Calculated properties

Q: What does r2SCAN give for ZrTi4Zn in P4/mmm?
A: The energy above hull (E_hull) is 68 meV atom⁻¹, the E_coh per atom is 4.36 eV atom⁻¹, the density of states at the Fermi level is 1.09 per eV per atom, the Sommerfeld constant without mass enhancement is 15.48 mJ/(mol K²) and the density ρ is 5.44 g/cc.

Task: estimate the r2SCAN result for Y2MnRh3 in R-3m.
Answer: energy above hull (E_hull) 0.0 meV atom⁻¹, E_coh per atom 5.36 eV atom⁻¹, density of states at the Fermi level 0.52 per eV per atom, Sommerfeld constant without mass enhancement 7.38 mJ/(mol K²) and density ρ 8.42 g/cc

Task: estimate the r2SCAN result for Mn2TiSn in Fm-3m.
Answer: energy above hull (E_hull) 0.0 meV atom⁻¹, E_coh per atom 3.83 eV atom⁻¹, density of states at the Fermi level 0.64 per eV per atom, Sommerfeld constant without mass enhancement 6.00 mJ/(mol K²), density ρ 7.07 g/cc and formation energy per atom including spin-orbit coupling -0.227 eV atom⁻¹

Task: estimate the r2SCAN+U result for Cs3Ag2PuBr9 in P-3m1.
Answer: energy above hull (E_hull) 13 meV atom⁻¹, density of states at the Fermi level 0.36 per eV per atom, Sommerfeld constant without mass enhancement 12.8 mJ/(mol K²), density ρ 4.92 g/cc and DOS at the Fermi level (SOC included) 0.42 per eV per atom

Q: What does r2SCAN give for YbOSe in P4/nmm?
A: The energy above hull (E_hull) is 98 meV atom⁻¹, the E_coh per atom is 4.86 eV atom⁻¹, the density of states at the Fermi level is 1.40 per eV per atom, the Sommerfeld constant without mass enhancement is 9.90 mJ/(mol K²), the density ρ is 7.74 g/cc and the formation energy per atom including spin-orbit coupling is -2.429 eV atom⁻¹.

Q: What does PBEsol+DMFT give for PtNi2Si4 in R-3m?
A: The linear specific heat coefficient γ is 4.508 mJ/(mol K²).

Task: estimate the r2SCAN result for MoPt9Cu2 in P4/mmm.
Answer: energy above hull (E_hull) 30 meV atom⁻¹, E_coh per atom 5.57 eV atom⁻¹, density of states at the Fermi level 0.97 per eV per atom, Sommerfeld constant without mass enhancement 27.4 mJ/(mol K²), density ρ 18.66 g/cc and formation energy per atom including spin-orbit coupling -0.179 eV atom⁻¹

Task: estimate the PBEsol+DMFT result for LaNi4Ge in Cmmm.
Answer: linear specific heat coefficient γ 14.160 mJ/(mol K²)

Task: estimate the r2SCAN result for W3Mo5 in Amm2.
Answer: energy above hull (E_hull) 5 meV atom⁻¹, E_coh per atom 6.51 eV atom⁻¹, density of states at the Fermi level 0.44 per eV per atom, Sommerfeld constant without mass enhancement 8.32 mJ/(mol K²), density ρ 13.6 g/cc and formation energy per atom including spin-orbit coupling 0.006 eV atom⁻¹

Q: What does r2SCAN+U+rVV10 give for Ag3WBr2Cl6 in C2/m?
A: The energy above hull (E_hull) is 16 meV atom⁻¹, the density of states at the Fermi level is 0.36 per eV per atom, the Sommerfeld constant without mass enhancement is 10.3 mJ/(mol K²), the density ρ is 4.93 g/cc and the DOS at the Fermi level (SOC included) is 0.37 per eV per atom.

Q: What does r2SCAN+U+rVV10 give for K3Cu2Br2Cl5 in I4/mmm?
A: The energy above hull (E_hull) is 30 meV atom⁻¹, the density of states at the Fermi level is 0.17 per eV per atom, the Sommerfeld constant without mass enhancement is 4.8 mJ/(mol K²) and the density ρ is 3.27 g/cc.

Task: estimate the r2SCAN result for Ba2ZnSn3 in Fmmm.
Answer: energy above hull (E_hull) 27 meV atom⁻¹, E_coh per atom 3.20 eV atom⁻¹, density of states at the Fermi level 0.45 per eV per atom, Sommerfeld constant without mass enhancement 6.30 mJ/(mol K²), density ρ 5.74 g/cc and formation energy per atom including spin-orbit coupling -0.646 eV atom⁻¹

Q: What does r2SCAN give for Ca3Cu2Ga7 in R-3m?
A: The energy above hull (E_hull) is 65 meV atom⁻¹, the E_coh per atom is 3.24 eV atom⁻¹, the density of states at the Fermi level is 0.33 per eV per atom, the Sommerfeld constant without mass enhancement is 9.4 mJ/(mol K²) and the density ρ is 5.52 g/cc.

Q: What does PBEsol+DMFT give for TcPdO4 in P21/c?
A: The linear specific heat coefficient γ is 14.100 mJ/(mol K²).

Q: What does r2SCAN give for CrFe3Ni6 in P21/m?
A: The energy above hull (E_hull) is 74 meV atom⁻¹, the E_coh per atom is 4.58 eV atom⁻¹, the density of states at the Fermi level is 0.67 per eV per atom, the Sommerfeld constant without mass enhancement is 15.8 mJ/(mol K²) and the density ρ is 8.50 g/cc.

Q: What does r2SCAN give for FeNiAl2 in P4/mmm?
A: The energy above hull (E_hull) is 14 meV atom⁻¹, the E_coh per atom is 4.60 eV atom⁻¹, the density of states at the Fermi level is 0.35 per eV per atom, the Sommerfeld constant without mass enhancement is 3.32 mJ/(mol K²) and the density ρ is 5.88 g/cc.

Q: What does r2SCAN, harmonic give for Ac3Pt8Au in R3m?
A: The r2SCAN vibrational entropy at 298 K is 568 J/(mol K), the ω_max(Γ) (r2SCAN, no LO-TO splitting) is 190 cm-1, the r2SCAN imaginary soft-mode frequency (most negative value, 0 if none) is 0 cm-1, the r2SCAN frequency of the lowest optical mode at Γ (negative values denote imaginary frequencies) is 33 cm-1, the r2SCAN phonon frequency averaged over all modes is 94 cm-1 and the r2SCAN-calculated energy of zero-point motion is 17.4 meV atom⁻¹.

Q: What does PBEsol+DMFT give for Co2AgNi in P4/mmm?
A: The linear specific heat coefficient γ is 137.32 mJ/(mol K²).

Task: estimate the r2SCAN result for SrMgIn6 in P4/mmm.
Answer: energy above hull (E_hull) 59 meV atom⁻¹, E_coh per atom 2.47 eV atom⁻¹, density of states at the Fermi level 0.34 per eV per atom, Sommerfeld constant without mass enhancement 6.40 mJ/(mol K²) and density ρ 5.87 g/cc

Q: What does r2SCAN give for Ti4AuZn in P4/mmm?
A: The energy above hull (E_hull) is 65 meV atom⁻¹, the E_coh per atom is 4.22 eV atom⁻¹, the density of states at the Fermi level is 0.64 per eV per atom, the Sommerfeld constant without mass enhancement is 9.12 mJ/(mol K²), the density ρ is 7.61 g/cc and the formation energy per atom including spin-orbit coupling is -0.293 eV atom⁻¹.

Q: What does r2SCAN give for Sr2PtZn3Sn4 in P-4m2?
A: The energy above hull (E_hull) is 59 meV atom⁻¹, the E_coh per atom is 3.15 eV atom⁻¹, the density of states at the Fermi level is 0.34 per eV per atom, the Sommerfeld constant without mass enhancement is 7.9 mJ/(mol K²), the density ρ is 7.20 g/cc and the formation energy per atom including spin-orbit coupling is -0.471 eV atom⁻¹.

Task: estimate the r2SCAN+U result for MnGeTeO6 in P312.
Answer: phonon entropy at 50 K 7.2 J/(mol K), phonon entropy at 100 K 32.4 J/(mol K), phonon entropy at 200 K 93.6 J/(mol K), phonon entropy at 298 K 150.3 J/(mol K), phonon entropy at 600 K 279.9 J/(mol K) and phonon entropy at 1000 K 387.9 J/(mol K)

Q: What does r2SCAN give for Y2Pd4ZnGa3 in P-4m2?
A: The energy above hull (E_hull) is 27 meV atom⁻¹, the E_coh per atom is 4.27 eV atom⁻¹, the density of states at the Fermi level is 0.50 per eV per atom, the Sommerfeld constant without mass enhancement is 11.9 mJ/(mol K²) and the density ρ is 8.03 g/cc.

Task: estimate the r2SCAN result for Ta12Sn3Sb in Pmmm.
Answer: energy above hull (E_hull) 0.0 meV atom⁻¹, E_coh per atom 6.84 eV atom⁻¹, density of states at the Fermi level 1.00 per eV per atom, Sommerfeld constant without mass enhancement 37.9 mJ/(mol K²), density ρ 14.88 g/cc and formation energy per atom including spin-orbit coupling -0.115 eV atom⁻¹